Computed values

Compound	Symmetry	Theory	Result
Y5Ir2Pd	I4/mcm	r2SCAN meta-GGA	plasma frequency 2.04 eV; rms Fermi velocity 2.03 ×10⁵ m/s; resistivity times mean free path 26.7 ×10⁻¹⁶ Ω m²; lowest plasma frequency 1.88 eV; highest plasma frequency 2.11 eV; resistivity times mean free path along best axis 25.0 ×10⁻¹⁶ Ω m²
YbCu4Cd	F-43m	r2SCAN meta-GGA	plasma frequency 4.25 eV; rms Fermi velocity 3.77 ×10⁵ m/s; resistivity times mean free path 11.5 ×10⁻¹⁶ Ω m²